DFT results

When PbSb2O6-type manganese antimonate is calculated with r2SCAN+U, the modulus of elasticity in shear is 59.9 GPa, the Young modulus is 156 GPa, the Poisson's ratio ν is 0.30, the ρ_calc is 5.96 g/cm^3, the bulk modulus (K) is 117 GPa and the universal anisotropy index A^U is 0.77. When BMg2 in P-3m1 is calculated with DFT-r2SCAN, the modulus of elasticity in shear is 45.3 GPa, the Young modulus is 112 GPa, the Poisson's ratio ν is 0.23, the ρ_calc is 2.08 g/cm^3, the bulk modulus (K) is 66.3 GPa and the universal anisotropy index A^U is 2.1.